Calculated properties

Ag4Au4In3 intermetallic (space group Immm) by DFT (r2SCAN) → Im ε_inter at ħω = 3 eV 6.2, Im ε_inter at ħω = 5 eV 3.8